orthorhombic cesium potassium mercury sulfide CsKHgS2 [Cmme]
functional: r²SCAN+rVV10
Bader volume averaged over Cs sites: 42.2 Å³
Bader volume averaged over K sites: 21.2 Å³
Bader volume averaged over Hg sites: 29.2 Å³
Bader volume averaged over S sites: 37.3 Å³

triclinic C32H26F10N2O4 [P-1]
functional: r²SCAN+rVV10
Bader volume averaged over C sites: 8.7 Å³
Bader volume averaged over H sites: 6.1 Å³
Bader volume averaged over O sites: 17.3 Å³
Bader volume averaged over N sites: 12.9 Å³
Bader volume averaged over F sites: 15.9 Å³

orthorhombic lanthanum germanide LaGe3 [Cmcm]
functional: r2SCAN meta-GGA
Bader volume averaged over La sites: 22.5 Å³
Bader volume averaged over Ge sites: 23.5 Å³

tetragonal Ca2Rh5InGa2 intermetallic [P4/mbm]
functional: r2SCAN meta-GGA
Bader volume averaged over Ca sites: 12.6 Å³
Bader volume averaged over Rh sites: 20.8 Å³
Bader volume averaged over In sites: 16.7 Å³
Bader volume averaged over Ga sites: 12.4 Å³

triclinic C10H12N6O4S2 [P-1]
functional: r²SCAN+rVV10
Bader volume averaged over C sites: 9.1 Å³
Bader volume averaged over H sites: 4.8 Å³
Bader volume averaged over O sites: 17.5 Å³
Bader volume averaged over N sites: 14.9 Å³
Bader volume averaged over S sites: 14.2 Å³

Na3TmI6 [C2]
functional: r²SCAN+rVV10
Bader volume averaged over Na sites: 10.0 Å³
Bader volume averaged over Tm sites: 15.9 Å³
Bader volume averaged over I sites: 53.3 Å³

cubic rubidium calcium vanadium chloride Rb2CaVCl6 [Fm-3m]
functional: r²SCAN+U+rVV10
Bader volume averaged over Rb sites: 29.0 Å³
Bader volume averaged over Ca sites: 12.4 Å³
Bader volume averaged over V sites: 11.1 Å³
Bader volume averaged over Cl sites: 31.6 Å³

orthorhombic barium calcium aluminum germanide BaCa2Al2Ge2 [Immm]
functional: r2SCAN meta-GGA
Bader volume averaged over Ba sites: 27.8 Å³
Bader volume averaged over Ca sites: 16.4 Å³
Bader volume averaged over Al sites: 20.7 Å³
Bader volume averaged over Ge sites: 44.3 Å³

orthorhombic LaEu2PdPt2Pb3 [Amm2]
functional: r2SCAN meta-GGA
Bader volume averaged over La sites: 21.6 Å³
Bader volume averaged over Eu sites: 19.7 Å³
Bader volume averaged over Pd sites: 21.5 Å³
Bader volume averaged over Pt sites: 28.6 Å³
Bader volume averaged over Pb sites: 27.2 Å³

rhombohedral ordered Hf0.75Zr0.25Se2 [R-3m]
functional: r²SCAN+rVV10
Bader volume averaged over Hf sites: 13.0 Å³
Bader volume averaged over Zr sites: 13.2 Å³
Bader volume averaged over Se sites: 32.4 Å³

Mn5Ru6Si [Immm]
functional: r2SCAN meta-GGA
Bader volume averaged over Mn sites: 10.1 Å³
Bader volume averaged over Ru sites: 16.2 Å³
Bader volume averaged over Si sites: 10.4 Å³

triclinic FeV(PO4)2 [P1]
functional: r²SCAN+U
Bader volume averaged over Fe sites: 7.6 Å³
Bader volume averaged over V sites: 8.6 Å³
Bader volume averaged over P sites: 2.8 Å³
Bader volume averaged over O sites: 14.9 Å³

MgCu2Al [Fm-3m]
functional: r2SCAN meta-GGA
Bader volume averaged over Mg sites: 5.2 Å³
Bader volume averaged over Cu sites: 19.3 Å³
Bader volume averaged over Al sites: 11.4 Å³

hexagonal Tb3CuSiSe7 [P6_3]
functional: r2SCAN meta-GGA
Bader volume averaged over Tb sites: 17.0 Å³
Bader volume averaged over Cu sites: 14.1 Å³
Bader volume averaged over Si sites: 7.8 Å³
Bader volume averaged over Se sites: 29.3 Å³

trigonal strontium scandium vanadium oxide Sr3ScV2O9 [P-3m1]
functional: r²SCAN+U
Bader volume averaged over Sr sites: 15.6 Å³
Bader volume averaged over Sc sites: 7.8 Å³
Bader volume averaged over V sites: 6.3 Å³
Bader volume averaged over O sites: 12.4 Å³

hexagonal MgZr5 intermetallic [P-62m]
functional: r2SCAN meta-GGA
Bader volume averaged over Mg sites: 7.0 Å³
Bader volume averaged over Zr sites: 26.3 Å³

monoclinic barium strontium arsenide Ba2SrAs2 [P2_1/c]
functional: r²SCAN+rVV10
Bader volume averaged over Ba sites: 32.2 Å³
Bader volume averaged over Sr sites: 21.6 Å³
Bader volume averaged over As sites: 50.0 Å³

SnP4O12 [Pbcn]
functional: r2SCAN meta-GGA
Bader volume averaged over Sn sites: 9.4 Å³
Bader volume averaged over P sites: 2.9 Å³
Bader volume averaged over O sites: 17.0 Å³

cubic niobium ruthenium arsenide NbRuAs [F-43m]
functional: r2SCAN meta-GGA
Bader volume averaged over Nb sites: 14.5 Å³
Bader volume averaged over Ru sites: 18.1 Å³
Bader volume averaged over As sites: 19.6 Å³

tetragonal scandium zirconium gallium nitride Sc2ZrGaN [P4/mmm]
functional: r2SCAN meta-GGA
Bader volume averaged over Sc sites: 11.5 Å³
Bader volume averaged over Zr sites: 16.6 Å³
Bader volume averaged over Ga sites: 31.2 Å³
Bader volume averaged over N sites: 13.3 Å³

monoclinic neodymium gallium oxide Nd4Ga2O9 [P2_1/c]
functional: r2SCAN meta-GGA
Bader volume averaged over Nd sites: 17.2 Å³
Bader volume averaged over Ga sites: 9.8 Å³
Bader volume averaged over O sites: 16.2 Å³

Ra3Sc4O9 [R-3m]
functional: r2SCAN meta-GGA
Bader volume averaged over Ra sites: 25.6 Å³
Bader volume averaged over Sc sites: 8.7 Å³
Bader volume averaged over O sites: 14.0 Å³

monoclinic barium carbonate (BaCO3) [C2/c]
functional: r2SCAN meta-GGA
Bader volume averaged over Ba sites: 24.9 Å³
Bader volume averaged over C sites: 3.5 Å³
Bader volume averaged over O sites: 16.5 Å³

tetragonal ScMn4Ga8 intermetallic [I4/mmm]
functional: r2SCAN meta-GGA
Bader volume averaged over Sc sites: 12.3 Å³
Bader volume averaged over Mn sites: 12.7 Å³
Bader volume averaged over Ga sites: 16.7 Å³

Sr2Ni3CuSb4 [P-4m2]
functional: r2SCAN meta-GGA
Bader volume averaged over Sr sites: 18.6 Å³
Bader volume averaged over Ni sites: 16.4 Å³
Bader volume averaged over Cu sites: 16.0 Å³
Bader volume averaged over Sb sites: 26.9 Å³

PtCu2Zn6 [P-3m1]
functional: r2SCAN meta-GGA
Bader volume averaged over Pt sites: 19.5 Å³
Bader volume averaged over Cu sites: 12.6 Å³
Bader volume averaged over Zn sites: 12.6 Å³

orthorhombic Ca2Rh2Zn intermetallic [Immm]
functional: r2SCAN meta-GGA
Bader volume averaged over Ca sites: 13.9 Å³
Bader volume averaged over Rh sites: 26.9 Å³
Bader volume averaged over Zn sites: 18.6 Å³

tetragonal BaEuAg2S2F2 [P4mm]
functional: r2SCAN meta-GGA
Bader volume averaged over Ag sites: 18.6 Å³
Bader volume averaged over Ba sites: 23.6 Å³
Bader volume averaged over Eu sites: 18.8 Å³
Bader volume averaged over S sites: 25.4 Å³
Bader volume averaged over F sites: 13.8 Å³

Ru2Zn3 [P4132]
functional: r2SCAN meta-GGA
Bader volume averaged over Ru sites: 16.1 Å³
Bader volume averaged over Zn sites: 12.9 Å³

monoclinic silver manganese fluoride AgMnF5 [C2/c]
functional: r²SCAN+U
Bader volume averaged over Ag sites: 17.3 Å³
Bader volume averaged over Mn sites: 6.7 Å³
Bader volume averaged over F sites: 14.7 Å³

tetragonal calcium lanthanum tin nitride Ca2LaSnN [P4/mmm]
functional: r2SCAN meta-GGA
Bader volume averaged over Ca sites: 14.6 Å³
Bader volume averaged over La sites: 23.8 Å³
Bader volume averaged over Sn sites: 51.2 Å³
Bader volume averaged over N sites: 18.4 Å³

tetragonal Fe2IrPt intermetallic [P4/mmm]
functional: r2SCAN meta-GGA
Bader volume averaged over Fe sites: 9.7 Å³
Bader volume averaged over Ir sites: 17.2 Å³
Bader volume averaged over Pt sites: 17.9 Å³